Y2Ti2O3S3 (P-4m2) was studied in PBEsol (remark: another spin order may be lower), where its total spin moment equals 0.80 μB per formula unit.

Zn2CrS4 (Ama2) was studied in HSE06 (remark: another spin order may be lower), where its total spin moment equals 2.00 μB per formula unit.

Within optB86b-vdW, tetragonal TlInSe2 is found to have a total magnetic moment of 0.00 μB per formula unit.

Within PBEsol, TiFe2Ga (P4/mmm) (remark: another spin order may be lower) is found to have a magnetic moment of 0.75 μB/formula unit.

FeNb3(PO4)6 (R3) was studied in r2SCAN+U, where its magnetic moment per formula unit equals 5.00 μB.

YCoPb5 (P4/mmm) was studied in r2SCAN (remark: another spin order may be lower), where its magnetic moment per formula unit equals 1.23 μB.

InPb (P63/mmc) was studied in r2SCAN, where its magnetic moment per formula unit equals 0.00 μB.

Within r2SCAN, Rh7Sn (Fm-3m) is found to have a magnetic moment per formula unit of 0.00 μB.

Ta2N3 (Cmcm) was studied in r2SCAN, where its magnetic moment equals 0.00 μB per formula unit.

Na8Ag6Fe2O9 (P-3) was studied in r2SCAN, where its magnetic moment per formula unit equals 0.00 μB.

SrRh2Ga3 (P6/mmm) was studied in r2SCAN, where its total magnetic moment per formula unit equals 0.00 μB.

Bi2AlSe2BrCl4 (P-1) was studied in r2SCAN+rVV10, where its magnetic moment per formula unit equals 0.00 μB.

Within r2SCAN, Ba2SmTaO6 (C2/m) (remark: 4f moments left out) is found to have a magnetic moment of 0.00 μB/formula unit.

Within PBE, CePt2 (Fd-3m) is found to have a total spin moment of 0.80 μB/formula unit.

Within r2SCAN, TmHO (P21/c) (remark: 4f moments left out) is found to have a net magnetic moment of 0.00 μB/formula unit.

KFe2O3 (Cm) was studied in r2SCAN+U, where its magnetic moment equals 0.00 μB per formula unit.

Within r2SCAN+U, Li2CrVO4 (R-3m) (remark: the magnetic order is undecided) is found to have a M_tot of 0.00 μB per formula unit.

Within r2SCAN+rVV10, CsTl4Cl5 (P4/m) is found to have a total magnetic moment per formula unit of 0.00 μB.

Nb2CoB2 (Immm) was studied in r2SCAN, where its total magnetic moment per formula unit equals 0.00 Bohr magnetons.

Within r2SCAN, Y5GaSn2 (I4/mcm) is found to have a magnetic moment of 2.90 μB/formula unit.

CdCN2 (P63/mmc) was studied in r2SCAN+D4, where its magnetic moment equals 0.00 μB/formula unit.

CoAgCu3 (R3m) was studied in HSE03 (remark: another spin order may be lower), where its magnetic moment equals 1.88 μB per formula unit.

Within r2SCAN, Ba3Lu4O9 (R3) is found to have a magnetic moment per formula unit of 0.00 μB.

BaSrCa2Pd (P4/mmm) was studied in r2SCAN, where its M_tot equals 0.55 μB per formula unit.

MnFe3 (P63/mmc) was studied in PBEsol (remark: doubtful), where its total magnetic moment equals 0.42 μB/formula unit.

Within r2SCAN+rVV10, HgInGaSnP4 (I-4) is found to have a magnetic moment of 0.00 μB per formula unit.

Mg4VO5 (R-3m) was studied in r2SCAN, where its magnetic moment per formula unit equals 0.00 μB.

Within EV93, Mn3Ge (I4/mmm) (remark: not the ground state) is found to have a net magnetic moment of 4.95 μB per formula unit.

PdNi4 (I4/m) was studied in AM05, where its total magnetic moment equals 2.96 μB/formula unit.

Ba2IrO4 (I4/mmm) was studied in HSE06+D3, where its total spin moment equals 0.00 μB per formula unit.

Within r2SCAN, InSe (Cc) is found to have a total spin moment per formula unit of 0.00 μB.

Cd2ZnSe2S (Imm2) was studied in r2SCAN, where its net magnetic moment equals 0.00 μB/formula unit.